We ran revPBE+D3 on LaIr₃ (space group R-3m, rhombohedral) and found that its unit-cell volume (hexagonal axes) is 650.2 Å³ and its number of formula units Z is 9. We ran HISS on MgTaAu6 (space group P4/mmm) and found that its unit-cell volume (8 atoms) is 140.1 Å³. We ran SevenNet-l3i5+D3(BJ) (machine-learned potential) on Al2TeSe (space group R3m) and found that its unit-cell volume (hexagonal axes, 12 atoms) is 342.5 Å³. When Y₄SnTe₂Se (space group P2/m, monoclinic) is calculated with r2SCAN+rVV10, the unit-cell volume (8 atoms) is 224.1 Å³ and the volume per atom is 28.01 Å³. We ran DFT (r2SCAN) on TlAu₃S₂ (space group P-3m1, trigonal) and found that its unit-cell volume (Z = 1) is 156.4 Å³. When Rb₂CO₂(C₂O₄) (space group P2/m, monoclinic) is calculated with DFT (r2SCAN), the unit-cell volume (Z = 1) is 181.1 Å³. When Sn₂C₉Si (space group P3m1, trigonal) is calculated with DFT (r2SCAN), the unit-cell volume is 117.5 Å³ and the number of atoms in the cell is 12. When SrAl2ZrO6 (space group P4/mmm) is calculated with DFT-PBEsol, the unit-cell volume (10 atoms) is 100.4 Å³ and the volume per atom is 10.04 Å³. When Ta₄SbAs₇ (space group P1, triclinic) is calculated with DFT (r2SCAN), the unit-cell volume is 224.2 Å³ and the number of atoms in the cell is 12. When InBSb₂ (space group P3m1, trigonal) is calculated with DFT-PBEsol, the unit-cell volume (Z = 1) is 100.8 Å³. When InGa₃P₂Bi₂ (space group Amm2, orthorhombic) is calculated with hybrid DFT (HSE06), the unit-cell volume is 433.9 Å³, the number of atoms in the cell is 16 and the volume per atom is 27.12 Å³. When SrZnCl₄ (space group I4₁/a, tetragonal) is calculated with DFT-PBEsol, the unit-cell volume (Z = 4) is 591.2 Å³ and the volume per atom is 24.64 Å³. We ran BEEF-vdW on BaAgZnAl₂ (space group Imm2, orthorhombic) and found that its unit-cell volume is 240.4 Å³ and its number of formula units Z is 2. When Ga₄AlAs₃Sb₂ (space group R3m, rhombohedral) is calculated with DFT (r2SCAN), the unit-cell volume (hexagonal axes) is 758.9 Å³ and the number of formula units Z is 3. When CaYCuSe₃ (space group Cmcm, orthorhombic) is calculated with hybrid DFT (HSE06), the unit-cell volume is 561.0 Å³, the number of atoms in the cell is 24 and the volume per atom is 23.38 Å³. When Hf₂Cd (space group I4/mmm, tetragonal) is calculated with DFT-PBE, the unit-cell volume (6 atoms) is 131.8 Å³ and the volume per atom is 21.97 Å³. We ran DFT-PBE on GdScSi₂ (space group Pmn2₁, orthorhombic) and found that its unit-cell volume is 161.7 Å³, its number of atoms in the cell is 8 and its volume per atom is 20.21 Å³. When Hg₃SnF₆ (space group C2/m, monoclinic) is calculated with r2SCAN+rVV10, the unit-cell volume (20 atoms) is 340.8 Å³ and the volume per atom is 17.04 Å³. We ran DFT-PBEsol on Ta₆AlSn (space group Pm-3, cubic) and found that its unit-cell volume (8 atoms) is 141.3 Å³. We ran DFT (r2SCAN) on Mg₂AlCr₃S₈ (space group R-3m, rhombohedral) and found that its unit-cell volume (hexagonal axes, Z = 3) is 790.9 Å³. We ran HSE06+D3 on ZnAl₂S₄ (space group Fd-3m, cubic) and found that its unit-cell volume is 971.0 Å³ and its number of atoms in the cell is 56. We ran DFT (LDA) on Ba₃SrZn₂As₂Sb₂ (space group Pm, monoclinic) and found that its unit-cell volume is 315.4 Å³, its number of formula units Z is 1 and its volume per atom is 31.54 Å³. When CaMg₂Bi₂ (space group P-3m1, trigonal) is calculated with DFT-PBE, the unit-cell volume is 153.3 Å³ and the number of atoms in the cell is 5. When Al₃B₂As₅ (space group Imm2, orthorhombic) is calculated with PET-OMat-S+D3(BJ) (machine-learned potential), the unit-cell volume (20 atoms) is 376.3 Å³.